First-principles data

AgYGe (space group P6₃/mmc, No. 194) / r2SCAN / cell volume V: 127.8 Å³ / number of formula units Z: 2
AuBSe₂ (space group I4̄2d, No. 122) / PBEsol / unit cell volume (Z = 4): 297.3 Å³
ZnScN (space group P3) / r2SCAN / unit cell volume (Z = 24): 902.2 Å³
VKSe₂ (space group R3̄m, No. 166) / r2SCAN / unit cell volume (hexagonal axes, 12 atoms): 287.4 Å³ / volume per atom: 23.95 Å³
Pb₄SSe₃ (space group Pmm2, No. 25) / rev-vdW-DF2 / unit cell volume: 229.2 Å³ / number of formula units Z: 1
FePd3B (space group Pm-3m) / r2SCAN / volume of the conventional unit cell (5 atoms): 69.85 Å³
Pd₃Pt (space group P6̄m2, No. 187) / PBEsol / volume of the unit cell: 58.92 Å³ / number of atoms in the cell: 4
Cd₂SeTe (space group P3m1, No. 156) / PBE / volume of the conventional unit cell: 132.9 Å³ / number of formula units Z: 1 / volume per atom: 33.23 Å³
rock-salt SrO (space group Fm-3m) / LDA / conventional cell volume (Z = 4): 130.8 Å³ / volume per atom: 16.35 Å³
SnSiGe₂ (space group R3m, No. 160) / AM05 / volume of the unit cell (hexagonal axes): 303.7 Å³ / number of formula units Z: 3
BaAlP2O8 (space group P-3m1) / r2SCAN+D4 / unit cell volume: 160.5 Å³ / number of formula units Z: 1
Sr3Lu4O9 (space group R-3) / r2SCAN+rVV10 / cell volume V (hexagonal axes, 48 atoms): 731.0 Å³
Ni₂TiZrGe₂ (space group P4̄m2, No. 115) / MACE-MPA-0+D3(BJ) (machine-learned potential) / unit-cell volume (6 atoms): 93.34 Å³
Ga₈In₂Pt₂Ni₃ (space group R3̄m, No. 166) / r2SCAN / conventional cell volume (hexagonal axes, Z = 3): 756.0 Å³
ZnRaSbAs (space group P4/nmm, No. 129) / r2SCAN / unit cell volume: 231.7 Å³ / number of atoms in the cell: 8
Y2LuScO6 (space group P-6m2) / MACE-MPA-0 (machine-learned potential) / unit cell volume: 143.5 Å³ / number of formula units Z: 1 / volume per atom: 14.35 Å³
In2AlSb2As (space group P3m1) / PBEsol / unit cell volume (12 atoms): 367.8 Å³
titanium(IV) oxide(B) / PBEsol / cell volume V (Z = 8): 282.6 Å³ / volume per atom: 11.77 Å³
InGa2Al3P6 (space group Cm) / PBE / cell volume V: 520.3 Å³ / number of atoms in the cell: 24
BaW2O7 (space group P-3) / r2SCAN+rVV10 / volume of the conventional unit cell (60 atoms): 886.2 Å³ / volume per atom: 14.77 Å³
Pb4SSeTe2 (space group Imm2) / HSE06 / cell volume V (32 atoms): 1012 Å³ / volume per atom: 31.63 Å³
Mo3Te3I (space group R-3) / r2SCAN / volume of the conventional unit cell (hexagonal axes): 1141 Å³ / number of formula units Z: 6 / volume per atom: 27.16 Å³
ZnPd₂MnSc₄ (space group R3̄m, No. 166) / r2SCAN+rVV10 / unit cell volume (hexagonal axes, Z = 3): 412.3 Å³
InAlGa₂P₃As (space group Cm, No. 8) / r2SCAN / conventional cell volume: 354.9 Å³ / number of formula units Z: 2 / volume per atom: 22.18 Å³
MoVN₂ (space group P3̄m1, No. 164) / PBEsol / unit cell volume: 36.37 Å³ / number of atoms in the cell: 4 / volume per atom: 9.092 Å³
KBiS2 (space group R-3m) / PBE / conventional cell volume (hexagonal axes, Z = 3): 334.5 Å³
SnHgCa (space group P6₃mc, No. 186) / PBE / unit-cell volume (6 atoms): 162.6 Å³ / volume per atom: 27.10 Å³
AlAg₂Zn₂As (space group P4mm, No. 99) / PBEsol / unit-cell volume: 101.6 Å³ / number of formula units Z: 1 / volume per atom: 16.94 Å³
Sn₂Ag₂LaSr (space group P3̄m1, No. 164) / vdW-DF-cx / unit cell volume (Z = 1): 159.9 Å³
Cu₄Zr₄Si₃Ge (space group Pm, No. 6) / PBEsol / unit cell volume: 183.4 Å³ / number of formula units Z: 1
CuLuSrS₃ (space group Cmcm, No. 63) / PET-OMAD-S (machine-learned potential) / cell volume V: 489.4 Å³ / number of atoms in the cell: 24
CoZr₂ (space group I4/mcm, No. 140) / PBEsol / unit-cell volume: 211.7 Å³ / number of formula units Z: 4